F4PbSr (No. 123)
functional: GGA-PBE
ΔH_mix relative to PbF2 (Fm-3m) and SrF2 (Fm-3m): -1.485 meV/atom